First-principles data

Calculations on AgSO4 (space group Pnma) with DFT-r2SCAN yield a total spin moment per formula unit of 0.00 μB. Calculations on BiCuHgS3 (space group R3m) with r²SCAN+rVV10 yield a total magnetic moment per formula unit of 0.00 μB.